Computed values

Calculations on Pt5Sb3 in Pbam, orthorhombic with r2SCAN meta-GGA yield a net magnetic moment of 0.00 μB/atom.
Calculations on YPd2Bi in Pmmn, orthorhombic with r2SCAN meta-GGA yield an electrons per atom (filled shells, Y 4d) of 2.0, a band centre from the Fermi level (filled shells, Y 4d) of -3.02 eV, an electrons per atom (filled shells, Pd 4d) of 9.4, a band centre from the Fermi level (filled shells, Pd 4d) of -3.15 eV, an electrons per atom (filled shells, Bi 6s) of 1.7 and a band centre from the Fermi level (filled shells, Bi 6s) of -11.65 eV.
With r2SCAN+rVV10, we obtain for a ferroelectric lithium niobate(02-21) slab a surface energy of 1.38 J/m2.
With r2SCAN meta-GGA, we obtain for BaSe2S in P-421m, tetragonal a powder d of 2.79 pm/V, a largest d with pump and harmonic polarised alike of 3.81 pm/V and a Miller ratio of 0.018 pm/V.